formula; symmetry; theory; result
α-VSr2O4; I4/mmm; HSEsol; magnetic moment 0.00 μB per formula unit
Fe4Co3Pt; Im-3m; r2SCAN+rVV10; magnetic moment 18.41 μB per formula unit
double perovskite OsMgSr2O6; -; hybrid DFT (HSE06); net moment per formula unit 0.00 μB
La12Fe6Ga intermetallic; Im-3; DFT (r2SCAN); magnetic moment 0.00 μB/formula unit